We ran r²SCAN+rVV10 on Tl6At5Br [C2/m] and found that its EFG V_zz (Br) is -0.70 ×10²¹ V/m², its (V_xx − V_yy)/V_zz at the Br site is 0.60, its size of the Br NMR quadrupolar coupling C_Q is 5.23 MHz and its highest NQR transition frequency for Br is 2.77 MHz. When Hf6Te2S [P-3m1, #164] is calculated with isotropic Eliashberg theory in r²SCAN, the T_c (iso. Eliashberg, r2SCAN) is 0.0 K. When Cs2OsO2F4 [I4/mmm] is calculated with r2SCAN meta-GGA, the occupation n_5p per Cs atom is 6.0, the normalized first moment of the occupied Cs 5p projected density of states about the VBM is -7.02 eV, the occupation n_5d per Os atom is 5.1, the normalized first moment of the occupied Os 5d projected density of states about the VBM is -4.73 eV, the occupation n_2p per O atom is 4.7 and the normalized first moment of the occupied O 2p projected density of states about the VBM is -3.44 eV. When Bi2(SeO3)3 [P21/c, #14] is calculated with r2SCAN meta-GGA, the electron effective mass along the b axis is 0.84 m₀, the electron effective mass perpendicular to the bc plane is 2.7 m₀ and the electron effective mass along c is 6.7 m₀.